According to r2SCAN, GaAlInN₃ in Cc, No. 9 has a cell volume (Z = 4) of 295.1 Å³ and a volume per atom of 12.30 Å³.
According to PBEsol, SbO2F in Pnma has a unit cell volume of 221.9 Å³ and a number of formula units Z of 4.
At the vdW-DF2 level, Ba₂Cu₃O₄Cl₂ in I4/mmm, No. 139 shows a unit cell volume of 463.8 Å³, a number of atoms in the cell of 22 and a volume per atom of 21.08 Å³.
According to r2SCAN, OsAs₂ in I4/mcm, No. 140 has a unit-cell volume (Z = 4) of 196.2 Å³.
According to PET-OMAD-S (machine-learned potential), PdSi in Pm-3m has a unit cell volume (Z = 1) of 27.73 Å³.
At the LDA level, SnSi₃ in R3m, No. 160 shows a cell volume (hexagonal axes) of 271.1 Å³, a number of formula units Z of 3 and a volume per atom of 22.59 Å³.
According to MACE-MPA-0 (machine-learned potential), TaNb₇P₈ in P2/m, No. 10 has a unit cell volume of 261.2 Å³ and a number of formula units Z of 1.
At the PBEsol level, Y₆Rh₂Al₅SnGe₄ in Amm2, No. 38 shows a cell volume of 702.7 Å³ and a number of formula units Z of 2.
According to PBE, W₂B in I4/mcm, No. 140 has a cell volume (12 atoms) of 149.2 Å³.
According to LDA, CdSnSeTe in P3m1, No. 156 has a unit cell volume (Z = 1) of 125.6 Å³ and a volume per atom of 31.39 Å³.
According to PBE+D3(BJ), AlB₃P₄ in Imm2, No. 44 has a volume of the unit cell of 269.0 Å³ and a number of formula units Z of 2.
At the PBEsol level, AgCuAl6 in P4/mmm shows a volume of the unit cell of 124.7 Å³ and a number of atoms in the cell of 8.
At the MACE-MPA-0 (machine-learned potential) level, příbramite (CuSbSe2) in Pnma shows a cell volume V of 391.9 Å³ and a number of atoms in the cell of 16.
According to HSE06, AgZn₂InPo₄ in I-42m, No. 121 has a cell volume V of 554.1 Å³ and a number of atoms in the cell of 16.
According to PET-OMAD-S (machine-learned potential), Si2S3O in C2 has a conventional cell volume of 244.1 Å³ and a number of formula units Z of 2.
According to r2SCAN, Cr4Nb9S16 in C2 has a volume of the conventional unit cell (58 atoms) of 998.8 Å³ and a volume per atom of 17.22 Å³.